Computed values

Calculations on SrCsSbCl6 (space group P312) with r²SCAN + spin-orbit coupling yield a valence-band spin splitting Δv of 2 meV and a conduction-band spin splitting of 260 meV. With r²SCAN + spin-orbit coupling, we obtain for NaAl5Ti2O12 (space group Pbam) a valence-band spin splitting Δv of 0.00 meV, a linear-in-k valence-band spin-splitting parameter of 0.00 eV Å, a conduction-band spin splitting of 0.00 meV and a conduction-band spin-splitting constant α of 0.00 eV Å. With r²SCAN + spin-orbit coupling, we obtain for the barium tin arsenide Ba5Sn2As6 (space group Pbam) a valence-band spin splitting Δv of 0.00 meV, a linear-in-k valence-band spin-splitting parameter of 0.00 eV Å, a conduction-band spin splitting of 0.00 meV and a conduction-band spin-splitting constant α of 0.00 eV Å. Calculations on Na2TlYBr6 (space group R3) with r²SCAN + spin-orbit coupling yield a valence-band spin splitting Δv of 10 meV, a linear-in-k valence-band spin-splitting parameter of 0.09 eV Å, a conduction-band spin splitting of 160 meV and a conduction-band spin-splitting constant α of 0.64 eV Å. With r²SCAN + spin-orbit coupling, we obtain for KInBr3 (space group P-3) a valence-band spin splitting Δv of 0.00 meV, a linear-in-k valence-band spin-splitting parameter of 0.00 eV Å, a conduction-band spin splitting of 0.00 meV and a conduction-band spin-splitting constant α of 0.00 eV Å. With r²SCAN + spin-orbit coupling, we obtain for CuLa2CsTeS3 (space group Cmcm) a valence-band spin splitting Δv of 0.00 meV, a linear-in-k valence-band spin-splitting parameter of 0.00 eV Å, a conduction-band spin splitting of 0.00 meV and a conduction-band spin-splitting constant α of 0.00 eV Å. With r²SCAN + spin-orbit coupling, we obtain for the lanthanum yttrium silver sulfide La2YAgS5 (space group Cmc21) a valence-band spin splitting Δv of 0.00 meV, a linear-in-k valence-band spin-splitting parameter of 0.14 eV Å and a conduction-band spin splitting of 0.00 meV. Calculations on Li6NaRbSi2O8 (space group C2/m) with r²SCAN + spin-orbit coupling yield a valence-band spin splitting Δv of 0.00 meV, a linear-in-k valence-band spin-splitting parameter of 0.00 eV Å, a conduction-band spin splitting of 0.00 meV and a conduction-band spin-splitting constant α of 0.00 eV Å. Calculations on the rubidium scandium oxide RbScO2 (space group R-3m) with r²SCAN + spin-orbit coupling yield a valence-band spin splitting Δv of 0.00 meV, a linear-in-k valence-band spin-splitting parameter of 0.00 eV Å, a conduction-band spin splitting of 0.00 meV and a conduction-band spin-splitting constant α of 0.00 eV Å. Calculations on Zn(HSeO3)2·2H2O (space group P21/c) with r²SCAN + spin-orbit coupling yield a valence-band spin splitting Δv of 0.00 meV, a linear-in-k valence-band spin-splitting parameter of 0.00 eV Å, a conduction-band spin splitting of 0.00 meV and a conduction-band spin-splitting constant α of 0.00 eV Å. With r²SCAN + spin-orbit coupling, we obtain for MoAg2O2F4 (space group C2/m) a valence-band spin splitting Δv of 0.00 meV, a linear-in-k valence-band spin-splitting parameter of 0.00 eV Å, a conduction-band spin splitting of 0.00 meV and a conduction-band spin-splitting constant α of 0.00 eV Å. Calculations on the sodium vanadium tungsten oxide NaVWO6 (space group Cm) with r²SCAN + spin-orbit coupling yield a valence-band spin splitting Δv of 11 meV and a conduction-band spin splitting of 20 meV. With r²SCAN + spin-orbit coupling, we obtain for Cu2CsAtCl2 (space group P21/m) a valence-band spin splitting Δv of 0.00 meV, a linear-in-k valence-band spin-splitting parameter of 0.00 eV Å, a conduction-band spin splitting of 0.00 meV and a conduction-band spin-splitting constant α of 0.00 eV Å. With r²SCAN + spin-orbit coupling, we obtain for the potassium lead rhodium oxide K3PbRh3O8 (space group R-3m) a valence-band spin splitting Δv of 0.00 meV, a linear-in-k valence-band spin-splitting parameter of 0.00 eV Å, a conduction-band spin splitting of 0.00 meV and a conduction-band spin-splitting constant α of 0.00 eV Å. Calculations on the indium tantalum oxide InTaO3 (space group C2/m) with r²SCAN + spin-orbit coupling yield a valence-band spin splitting Δv of 0.00 meV, a linear-in-k valence-band spin-splitting parameter of 0.00 eV Å, a conduction-band spin splitting of 0.00 meV and a conduction-band spin-splitting constant α of 0.00 eV Å. With r²SCAN + spin-orbit coupling, we obtain for In2LiAsO6 (space group R3) a valence-band spin splitting Δv of 7 meV and a conduction-band spin splitting of 0.00 meV.